First-principles data

According to DFT (r2SCAN), Sc2V4Cu3C3 (No. 15) has an electrons per atom (filled shells, C 2p) of 3.3 and a band centre from the Fermi level (filled shells, C 2p) of -3.97 eV.
At the DFT (r2SCAN) level, La3Cu4In7 (No. 12) shows an electrons per atom (filled shells, In 5s) of 1.1, a band centre from the Fermi level (filled shells, In 5s) of -5.59 eV, an electrons per atom (filled shells, In 5p) of 2.2 and a band centre from the Fermi level (filled shells, In 5p) of -2.56 eV.
According to DFT (r2SCAN), SrMg3Ge2 (No. 12) has an electrons per atom (filled shells, Ge 4s) of 1.7, a band centre from the Fermi level (filled shells, Ge 4s) of -8.19 eV, an electrons per atom (filled shells, Ge 4p) of 4.3 and a band centre from the Fermi level (filled shells, Ge 4p) of -1.99 eV.
At the DFT (r2SCAN) level, Sr2Pt3AuZn4 (P-4m2) shows an electrons per atom (filled shells, Pt 5d) of 9.5, a band centre from the Fermi level (filled shells, Pt 5d) of -3.04 eV, an electrons per atom (filled shells, Au 5d) of 9.8, a band centre from the Fermi level (filled shells, Au 5d) of -4.93 eV, an electrons per atom (filled shells, Zn 3d) of 10 and a band centre from the Fermi level (filled shells, Zn 3d) of -7.36 eV.
At the DFT (r2SCAN) level, CsLu(BH4)4 (No. 88) shows an electrons per atom (filled shells, Cs 5p) of 6.0, a band centre from the valence band top (filled shells, Cs 5p) of -5.66 eV, an electrons per atom (filled shells, Lu 5d) of 1.8, a band centre from the valence band top (filled shells, Lu 5d) of -2.11 eV, an electrons per atom (filled shells, Lu 4f) of 14 and a band centre from the valence band top (filled shells, Lu 4f) of -1.84 eV.
According to DFT (r2SCAN), Sc8Ge3Se4S (No. 166) has an electrons per atom (filled shells, Sc 3d) of 1.8, a band centre from the Fermi level (filled shells, Sc 3d) of -2.93 eV, an electrons per atom (filled shells, Ge 4s) of 1.4, a band centre from the Fermi level (filled shells, Ge 4s) of -8.72 eV, an electrons per atom (filled shells, Ge 4p) of 3.4 and a band centre from the Fermi level (filled shells, Ge 4p) of -2.17 eV.
At the DFT (r2SCAN) level, CaAg4Al8 (No. 139) shows an electrons per atom (filled shells, Ag 4d) of 9.7, a band centre from the Fermi level (filled shells, Ag 4d) of -6.41 eV, an electrons per atom (filled shells, Al 3p) of 2.4 and a band centre from the Fermi level (filled shells, Al 3p) of -4.03 eV.
At the DFT (r2SCAN) level, Eu2ZnVO2S2 (No. 156) shows an electrons per atom (filled shells, V 3d) of 3.6, a band centre from the Fermi level (filled shells, V 3d) of -2.18 eV, an electrons per atom (filled shells, O 2p) of 4.9, a band centre from the Fermi level (filled shells, O 2p) of -5.21 eV, an electrons per atom (filled shells, S 3p) of 4.9 and a band centre from the Fermi level (filled shells, S 3p) of -5.10 eV.